## hexagonal Ti5Ge3N in P6_3/mcm
r²SCAN results
ρa(300 K): 85 μΩ-cm
ρ (I ∥ c) at 300 K: 44 μΩ-cm

## hexagonal CrAs in P6_3/mmc
PBEsol results
ρa(300 K): 57 μΩ-cm
ρ (I ∥ c) at 300 K: 51 μΩ-cm

## orthorhombic Ru2LaGeN in Cmcm
r²SCAN results
ρa(300 K): 60 μΩ-cm
electrical resistivity along the b axis at 300 K: 31 μΩ-cm
ρ (I ∥ c) at 300 K: 32 μΩ-cm

## orthorhombic Zn11Y3 in Immm
r²SCAN results
ρa(300 K): 20 μΩ-cm
electrical resistivity along the b axis at 300 K: 44 μΩ-cm
ρ (I ∥ c) at 300 K: 40 μΩ-cm